| Compound | Space group | Functional | Result |
|---|---|---|---|
| YFeAl4 | #51 | r²SCAN | states at the Fermi level per eV per atom of its element (Y 4d) 0.32; states at the Fermi level per eV per atom of its element (Fe 3d) 1.02; states at the Fermi level per eV per atom of its element (Al 3p) 0.18 |
| CaAg2P2 | #139 | r²SCAN | states at the Fermi level per eV per atom of its element (Ca 3d) 0.36; states at the Fermi level per eV per atom of its element (Ag 4d) 0.062; states at the Fermi level per eV per atom of its element (P 3p) 0.40 |
| La2ScSb2 | P4/mbm | r²SCAN+rVV10 | states at the Fermi level per eV per atom of its element (La 5d) 0.96; states at the Fermi level per eV per atom of its element (La 4f) 0.087; states at the Fermi level per eV per atom of its element (Sc 3d) 1.78; states at the Fermi level per eV per atom of its element (Sb 5s) 0.008; states at the Fermi level per eV per atom of its element (Sb 5p) 0.073 |
| HfTiCo2Ir2Zn2 | P-4m2 | r²SCAN | states at the Fermi level per eV per atom of its element (Hf 5d) 0.26; states at the Fermi level per eV per atom of its element (Ti 3d) 0.36; states at the Fermi level per eV per atom of its element (Co 3d) 0.33; states at the Fermi level per eV per atom of its element (Ir 5d) 0.21; states at the Fermi level per eV per atom of its element (Zn 3d) 0.010 |
| BaAu4Si | #63 | r²SCAN | states at the Fermi level per eV per atom of its element (Ba 5d) 0.39; states at the Fermi level per eV per atom of its element (Au 5d) 0.069; states at the Fermi level per eV per atom of its element (Si 3p) 0.45 |
| Co2Ge3 | #15 | r²SCAN | states at the Fermi level per eV per atom of its element (Co 3d) 0.53; states at the Fermi level per eV per atom of its element (Ge 4s) 0.025; states at the Fermi level per eV per atom of its element (Ge 4p) 0.13 |
| MgZr3N | Cmcm | r²SCAN | states at the Fermi level per eV per atom of its element (Zr 4d) 0.65; states at the Fermi level per eV per atom of its element (N 2p) 0.042 |
| Sr3Fe2ZrO9 | #164 | r²SCAN+U | states at the Fermi level per eV per atom of its element (Sr 4d) 0.001; states at the Fermi level per eV per atom of its element (Fe 3d) 0.085; states at the Fermi level per eV per atom of its element (Zr 4d) 0.012; states at the Fermi level per eV per atom of its element (O 2p) 0.067 |
| V6SnGe | Pm-3 | r²SCAN | states at the Fermi level per eV per atom of its element (V 3d) 1.54; states at the Fermi level per eV per atom of its element (Sn 5s) 0.016; states at the Fermi level per eV per atom of its element (Sn 5p) 0.22; states at the Fermi level per eV per atom of its element (Ge 4s) 0.018; states at the Fermi level per eV per atom of its element (Ge 4p) 0.14 |
| Mg2Ir2Ge | #15 | r²SCAN | states at the Fermi level per eV per atom of its element (Ir 5d) 0.20; states at the Fermi level per eV per atom of its element (Ge 4s) 0.010; states at the Fermi level per eV per atom of its element (Ge 4p) 0.13 |
| Ti2Ru3Al | #123 | r²SCAN | states at the Fermi level per eV per atom of its element (Ti 3d) 0.41; states at the Fermi level per eV per atom of its element (Ru 4d) 0.29; states at the Fermi level per eV per atom of its element (Al 3p) 0.25 |
| Cr2CoNi6 | #69 | r²SCAN | states at the Fermi level per eV per atom of its element (Cr 3d) 1.14; states at the Fermi level per eV per atom of its element (Co 3d) 1.10; states at the Fermi level per eV per atom of its element (Ni 3d) 0.83 |
| V2Ir5Pt | #38 | r²SCAN | states at the Fermi level per eV per atom of its element (V 3d) 0.61; states at the Fermi level per eV per atom of its element (Ir 5d) 0.44; states at the Fermi level per eV per atom of its element (Pt 5d) 0.38 |
| Pd9PtZn2 | #123 | r²SCAN | states at the Fermi level per eV per atom of its element (Pd 4d) 1.30; states at the Fermi level per eV per atom of its element (Pt 5d) 1.66; states at the Fermi level per eV per atom of its element (Zn 3d) 0.010 |
| La6GeAs2S3 | C2/m | r²SCAN+rVV10 | states at the Fermi level per eV per atom of its element (S 3p) 0.047 |
| BaZn2SnGe | #107 | r²SCAN | states at the Fermi level per eV per atom of its element (Ba 5d) 0.14; states at the Fermi level per eV per atom of its element (Zn 3d) 0.006; states at the Fermi level per eV per atom of its element (Sn 5s) 0.014; states at the Fermi level per eV per atom of its element (Sn 5p) 0.25; states at the Fermi level per eV per atom of its element (Ge 4s) 0.016; states at the Fermi level per eV per atom of its element (Ge 4p) 0.21 |
| Sr3Ag2Ga9 | #71 | r²SCAN | states at the Fermi level per eV per atom of its element (Sr 4d) 0.23; states at the Fermi level per eV per atom of its element (Ag 4d) 0.045; states at the Fermi level per eV per atom of its element (Ga 4s) 0.041; states at the Fermi level per eV per atom of its element (Ga 4p) 0.19 |
| Rb2Zn5Sb4 | #63 | r²SCAN+rVV10 | states at the Fermi level per eV per atom of its element (Zn 3d) 0.001; states at the Fermi level per eV per atom of its element (Sb 5s) 0.001; states at the Fermi level per eV per atom of its element (Sb 5p) 0.047 |
| ScZrTe3 | #12 | r²SCAN+rVV10 | states at the Fermi level per eV per atom of its element (Sc 3d) 0.62; states at the Fermi level per eV per atom of its element (Zr 4d) 1.39; states at the Fermi level per eV per atom of its element (Te 5s) 0.002; states at the Fermi level per eV per atom of its element (Te 5p) 0.11 |
| ScZr2Ti | #59 | r²SCAN | states at the Fermi level per eV per atom of its element (Sc 3d) 0.95; states at the Fermi level per eV per atom of its element (Zr 4d) 0.91; states at the Fermi level per eV per atom of its element (Ti 3d) 1.06 |
| Mg4Pd5Al | #123 | r²SCAN | states at the Fermi level per eV per atom of its element (Pd 4d) 0.17; states at the Fermi level per eV per atom of its element (Al 3p) 0.35 |
| Ca3Mg2Ag | #65 | r²SCAN | states at the Fermi level per eV per atom of its element (Ca 3d) 0.86; states at the Fermi level per eV per atom of its element (Ag 4d) 0.031 |
| YFe2SiP | #107 | r²SCAN | states at the Fermi level per eV per atom of its element (Y 4d) 0.39; states at the Fermi level per eV per atom of its element (Fe 3d) 0.85; states at the Fermi level per eV per atom of its element (Si 3p) 0.10; states at the Fermi level per eV per atom of its element (P 3p) 0.092 |
| CoRh2Ga8 | C2/m | r²SCAN | states at the Fermi level per eV per atom of its element (Co 3d) 0.68; states at the Fermi level per eV per atom of its element (Rh 4d) 0.53; states at the Fermi level per eV per atom of its element (Ga 4s) 0.043; states at the Fermi level per eV per atom of its element (Ga 4p) 0.21 |